formula; symmetry; case; theory; result
monoclinic SrWON2; Cc; -; rev-vdW-DF2; volume 12.9 Å³/atom
Sr2SmCu2TaO8; P4/mmm; -; r²SCAN; volume 12.7 Å³/atom
monoclinic CuNiFeTe3; P21/m; -; r2SCAN+rVV10; "magnitude of the spin contribution to the nickel magnetic moment in the presence of SOC 0.25 μ_B; magnitude of the spin contribution to the iron magnetic moment in the presence of SOC 3.22 μ_B"
rhombohedral SrCO3; R3m; +1% strain applied along the [1-100] axis; BEEF-vdW; softest optical mode frequency at q = 0 (negative if unstable) 60.78 1/cm